r2SCAN run on AuGa (I4/mcm) finished: unit cell volume (16 atoms) = 372.3 Å³
r2SCAN run on Ca2MgPd4Sb3 (P-4m2) finished: conventional cell volume (10 atoms) = 218.1 Å³
r2SCAN run on orthorhombic TiLi2GeO5 (Aem2, no. 39) finished: volume of the conventional unit cell (36 atoms) = 386.6 Å³, volume per atom = 10.74 Å³
WC run on cubic GaLi3 (Fm-3m, no. 225) finished: unit-cell volume (Z = 4) = 256.2 Å³
r2SCAN run on Sc2S (Pnma) finished: cell volume = 676.1 Å³, number of atoms in the cell = 36
r2SCAN run on LiZrAlC2 (P2/m) finished: unit cell volume (10 atoms) = 113.0 Å³
r²SCAN+U+rVV10 run on orthorhombic Rh2CuF11 (Iba2, no. 45) finished: unit-cell volume = 766.1 Å³, number of formula units Z = 4
PET-OMat-S (machine-learned potential) run on orthorhombic Cu3Cl2Br (Immm, no. 71) finished: unit cell volume = 211.0 Å³, number of formula units Z = 2
PBEsol run on UCd2P2O10 (C2/m) finished: unit cell volume (30 atoms) = 428.7 Å³
optB88-vdW run on orthorhombic Al4Rh3Cu (Pmmm, no. 47) finished: volume of the unit cell = 109.5 Å³, number of formula units Z = 1, volume per atom = 13.69 Å³
PET-MAD-S 1.6 (machine-learned potential) run on tetragonal ordered Ba0.5Ca0.5Te2 (P4/nbm, no. 125) finished: cell volume V (12 atoms) = 423.7 Å³
GAM run on hexagonal SnGaFeZr6 (P-6, no. 174) finished: conventional cell volume (9 atoms) = 186.9 Å³, volume per atom = 20.76 Å³
AM05 run on cotunnite-type strontium dihydride finished: unit cell volume = 174.5 Å³, number of atoms in the cell = 12, volume per atom = 14.54 Å³
r²SCAN+rVV10 run on rhombohedral ZrEr3K3Se8 (R-3m, no. 166) finished: unit cell volume (hexagonal axes, Z = 3) = 1306 Å³
MACE-MPA-0 (machine-learned potential) run on orthorhombic Hg4Rh3Ru3Cr2 (Pmmm, no. 47) finished: volume of the conventional unit cell = 192.4 Å³, number of formula units Z = 1
r2SCAN run on rock salt lanthanum mononitride finished: cell volume V = 148.8 Å³, number of atoms in the cell = 8
r²SCAN+D3(BJ) run on trigonal Bi5SbS4Te5 (P3m1, no. 156) finished: unit-cell volume = 455.7 Å³, number of atoms in the cell = 15
MACE-MPA-0 (machine-learned potential) run on monoclinic Hg3ZnCu2B2Se8 (C2, no. 5) finished: unit cell volume (32 atoms) = 724.6 Å³
r²SCAN+rVV10 run on trigonal Ba2P (P-3m1, no. 164) finished: unit cell volume = 150.4 Å³, number of atoms in the cell = 3, volume per atom = 50.14 Å³
HSE06 run on LiSeAsS (Pm) finished: cell volume V = 82.96 Å³, number of atoms in the cell = 4
rVV10 run on monoclinic TlCaI3 (P2_1/m, no. 11) finished: unit cell volume = 413.2 Å³, number of atoms in the cell = 10
r²SCAN+rVV10 run on orthorhombic Tl5SeBr2F (Cmc2_1, no. 36) finished: cell volume = 1068 Å³, number of atoms in the cell = 36
MACE-MPA-0 (machine-learned potential) run on rhombohedral Sn10Au4Ni (R-3m, no. 166) finished: cell volume V (hexagonal axes) = 1136 Å³, number of formula units Z = 3, volume per atom = 25.25 Å³
r2SCAN run on alpha-lithium metaaluminate (R-3m, no. 166) finished: conventional cell volume (hexagonal axes) = 95.76 Å³, number of formula units Z = 3
vdW-DF2 run on HfPd2Au (Fmmm) finished: unit cell volume = 293.1 Å³, number of atoms in the cell = 16
PBEsol run on Cs2Ca2Cl5Br (Cmmm) finished: conventional cell volume (20 atoms) = 631.4 Å³, volume per atom = 31.57 Å³
PBEsol run on tetragonal SnZr3O8 (I-42m, no. 121) finished: volume of the unit cell = 269.9 Å³, number of atoms in the cell = 24
PBE run on rock salt scandium monoantimonide finished: cell volume V = 204.1 Å³, number of formula units Z = 4
PET-OMat-S (machine-learned potential) run on monoclinic Al5Cu2Co2Pt (C2/m, no. 12) finished: conventional cell volume = 276.6 Å³, number of atoms in the cell = 20, volume per atom = 13.83 Å³
r2SCAN run on trigonal AlScLaN3 (P3m1, no. 156) finished: conventional cell volume = 74.59 Å³, number of atoms in the cell = 6
PET-MAD-S 1.6 (machine-learned potential) run on monoclinic ordered In0.25Al0.75N (Pm, no. 6) finished: unit cell volume (8 atoms) = 92.80 Å³
rev-vdW-DF2 run on trigonal MoHfSe3Te (P3m1, no. 156) finished: conventional cell volume = 140.5 Å³, number of formula units Z = 1, volume per atom = 23.42 Å³